Computed values

Zr2InC (R3m) by r2SCAN+SOC -> unit cell volume (hexagonal axes, Z = 3) 220.8 Å³
La2Ni3ZnAs4 (P-4m2) by r2SCAN -> unit cell volume 176.5 Å³, number of atoms in the cell 10
BaTiP2O8 (P-3) by LDA -> unit cell volume 154.8 Å³, number of atoms in the cell 12
Mn5Co3 (P4/mmm) by r2SCAN -> unit cell volume (Z = 1) 98.00 Å³
W2MoB2 (P4/mbm) by LDA -> unit cell volume (Z = 2) 111.7 Å³, volume per atom 11.17 Å³
FeCo2Ni (Pmmm) by PET-OMat-S (machine-learned potential) -> unit cell volume 44.19 Å³, number of atoms in the cell 4
ScAuSnS2Se (Cmcm) by r2SCAN -> unit cell volume 560.0 Å³, number of formula units Z 4, volume per atom 23.33 Å³
MoWO6 (P4mm) by r2SCAN -> unit cell volume 112.6 Å³, number of formula units Z 1
NaInF4 (I41/amd) by r2SCAN -> unit cell volume (24 atoms) 286.6 Å³
YRh2B2C (I4/mmm) by r2SCAN -> unit cell volume 146.9 Å³, number of atoms in the cell 12, volume per atom 12.24 Å³
Sc2Pt8GaSb (R3m) by PBEsol -> unit cell volume (hexagonal axes, 36 atoms) 625.2 Å³
Pt2AlGaGe2 (P-4m2) by PBEsol -> unit cell volume 104.7 Å³, number of atoms in the cell 6, volume per atom 17.44 Å³